First-principles data

r2SCAN run on Y2Pt (space group Pnma) finished: volume of the unit cell = 302.3 Å³, number of formula units Z = 4
PET-OMat-S (machine-learned potential) run on SrAlGaS2Se2 (space group Ama2) finished: volume of the unit cell (28 atoms) = 730.6 Å³, volume per atom = 26.09 Å³
r2SCAN+U run on Mg2V3O5 (space group R3m) finished: volume of the unit cell (hexagonal axes) = 588.0 Å³, number of formula units Z = 6
PBE0 run on ScHf2TaO8 (space group Immm) finished: volume of the unit cell (24 atoms) = 293.0 Å³, volume per atom = 12.21 Å³
PBEsol run on TaWO4 (space group P-421m) finished: volume of the unit cell = 136.9 Å³, number of atoms in the cell = 12
PET-OMat-S (machine-learned potential) run on CrAg3 (space group Pm-3m) finished: volume of the unit cell = 70.27 Å³, number of atoms in the cell = 4
r2SCAN run on CaLaPtAu (space group Amm2) finished: volume of the unit cell (Z = 2) = 201.9 Å³
r2SCAN+U run on Cu2ThO4 (space group P42/nnm) finished: volume of the unit cell = 174.3 Å³, number of atoms in the cell = 14